When In0.4375Al0.5625Sb/In0.4375Ga0.5625Sb on In0.4375Ga0.5625Sb(001) is calculated with HSE06 with spin–orbit coupling, the ΔE_c (In0.4375Ga0.5625Sb relative to In0.4375Al0.5625Sb) is -0.656 eV, the ΔE_v (In0.4375Al0.5625Sb relative to In0.4375Ga0.5625Sb) is -0.241 eV, the computed energy gap of In0.4375Al0.5625Sb is 1.133 eV and the computed energy gap of In0.4375Ga0.5625Sb is 0.236 eV.

We ran HSE06 with spin–orbit coupling on the interface of In0.75Ga0.25As0.75Sb0.25 with InAs1−xSbx (x = 0.125) on a (001) Al0.75Ga0.25Sb substrate and found that its ΔE_c (InAs0.875Sb0.125 relative to In0.75Ga0.25As0.75Sb0.25) is -0.044 eV, its ΔE_v (In0.75Ga0.25As0.75Sb0.25 relative to InAs0.875Sb0.125) is 0.111 eV, its computed energy gap of In0.75Ga0.25As0.75Sb0.25 is 0.051 eV and its computed energy gap of InAs0.875Sb0.125 is 0.118 eV.

We ran HSE06 with spin–orbit coupling on the interface of InAs1−xPx (x = 0.625) with Cd0.6875Mg0.3125Se0.8125Te0.1875 on a (110) GaSb substrate (remark: this method failed a lab check: barrier for electrons) and found that its ΔE_c (Cd0.6875Mg0.3125Se0.8125Te0.1875 relative to InAs0.375P0.625) is 0.501 eV.

When the interface of HgxMg1−xTe (x = 0.125) with CdS0.125Se0.25Te0.625 on a (001) CdTe substrate is calculated with HSE06 with spin–orbit coupling, the ΔE_c (CdS0.125Se0.25Te0.625 relative to Hg0.125Mg0.875Te) is -1.035 eV, the ΔE_v (Hg0.125Mg0.875Te relative to CdS0.125Se0.25Te0.625) is -0.360 eV, the computed energy gap of Hg0.125Mg0.875Te is 2.456 eV and the computed energy gap of CdS0.125Se0.25Te0.625 is 1.060 eV.

We ran HSE06 with spin–orbit coupling on the interface of AlxGa1−xSb (x = 0.5625) with GaSb on a (001) InAs substrate and found that its ΔE_c (GaSb relative to Al0.5625Ga0.4375Sb) is -0.368 eV, its ΔE_v (Al0.5625Ga0.4375Sb relative to GaSb) is -0.246 eV, its computed energy gap of Al0.5625Ga0.4375Sb is 1.224 eV and its computed energy gap of GaSb is 0.610 eV.

When Ge/Al0.5Ga0.5As0.9375P0.0625 on GaAs(110) is calculated with HSE06 with spin–orbit coupling (remark: this method failed a lab check: barrier for electrons), the ΔE_c (Al0.5Ga0.5As0.9375P0.0625 relative to Ge) is 0.288 eV.

We ran a dielectric-dependent hybrid with spin–orbit coupling on the interface of BaTiO3 with SrZrO3 on a (001) Y0.5Bi0.5Al0.25Lu0.75O3 substrate (remark: this method failed a lab check: barrier for electrons) and found that its ΔE_c (SrZrO3 relative to BaTiO3) is 1.838 eV.

We ran HSE06 with spin–orbit coupling on the interface of GaP1−xSbx (x = 0.625) with InxGa1−xAs (x = 0.5625) on a (001) InP substrate and found that its ΔE_c (In0.5625Ga0.4375As relative to GaP0.375Sb0.625) is -0.751 eV, its ΔE_v (GaP0.375Sb0.625 relative to In0.5625Ga0.4375As) is 0.373 eV, its computed energy gap of GaP0.375Sb0.625 is 0.979 eV and its computed energy gap of In0.5625Ga0.4375As is 0.601 eV.